According to r2SCAN, KDy(SeO₄)₂ in P-3, no. 147 has an electron density of states mass of 0.60 m_e, an effective density of conduction states at 300 K of 1.2e+19 per cm³, a distance to the next conduction band of 1.31 eV, a hole mass of 11 m_e, a hole density of states mass of 16 m_e and an effective density of valence states at 300 K of 1.6e+21 per cm³. According to r²SCAN+rVV10 with HSE06 band edges, a CuAu(101)/B-type pentoxide-type Nb$_{2}$O$_{5}$(110) stack has an electron barrier of 1.54 eV. According to r²SCAN+rVV10, S$_{3}$Sn in #147 has a density of 3.78 g/cm³, an energy above competing phases of 28 meV/atom and a cohesive energy of 3.54 eV/atom. According to r2SCAN, IrPdSr in #74 has an elastic Debye temperature of 269.0 K. At the r2SCAN level, a (10$\bar{1}$1) slab of Al$_{3}$Dy in #166 (top layer half a plane of DyAl, then Dy) shows an outer atoms move out from slab middle (Al) of -0.34 Å and an outer atoms move out from slab middle (Dy) of -0.09 Å. According to r²SCAN+rVV10, CaCl$_{6}$InRb in #163 has an energy above hull of 23 meV/atom, a cohesive energy of 3.62 eV/atom and a density of 2.66 g/cm³. At the r2SCAN level, RuTaW$_{2}$ in #216 shows an electrons' mean free path at 300 K of 3.242 nm. According to EAM (force field), CoPt$_{6}$W in #69 has a lowest optical phonon at the zone centre (negative if imaginary) of 50.08 cm⁻¹. According to SCAN, CsNa2Bi in R-3m has a theoretical band gap of 0.2 eV. According to r2SCAN, Au$_{3}$Zr$_{4}$ in #139 has an interband ε2 (0.5 eV) of 60, an interband ε2 (0.75 eV) of 32, an interband ε2 (1 eV) of 24, an interband ε2 (1.25 eV) of 27, an interband ε2 (1.5 eV) of 30 and an interband ε2 (2 eV) of 22. According to r2SCAN, BaSiF6 in R-3m (remark: without LO-TO splitting) has a top optical phonon of 716 cm⁻¹. At the r²SCAN+rVV10 level, Na(100) deposited on PbSe(100) shows a shortest distance across of 2.79 Å. According to r2SCAN, Al$_{2}$Cs$_{2}$O$_{10}$Si$_{3}$ in #43 has a shear modulus of 23.6 GPa, a Young's modulus of 56.6 GPa, a Poisson ratio of 0.20, a density of 3.35 g/cm³, a hydrostatic bulk modulus of 30.5 GPa and a universal anisotropy index of 1.1. According to r²SCAN+rVV10, amorphous In–Ge–Sn–Zn–O (23.7 at.% In, 6.9 at.% Ge, 5 at.% Sn, 2.7 at.% Zn and 61.8 at.% O) (remark: a learned potential made the glass; this method failed its lab check; its conductivities tend to be low) has a Allen-Feldman thermal conductivity (100 K) of 0.430 W/(m K), a Allen-Feldman thermal conductivity (150 K) of 0.556 W/(m K), a Allen-Feldman thermal conductivity (200 K) of 0.640 W/(m K), a Allen-Feldman thermal conductivity (250 K) of 0.697 W/(m K), a Allen-Feldman thermal conductivity (400 K) of 0.785 W/(m K) and a Allen-Feldman thermal conductivity (500 K) of 0.811 W/(m K). According to r2SCAN, NiPd$_{2}$Sc$_{3}$ in #164 has a volume of 17 Å³ per atom. At the r2SCAN level, CeCr$_{2}$IO$_{8}$ in #65 shows a quadrupole coupling size (I) of 162 MHz and a highest NQR line (I) of 47.6 MHz.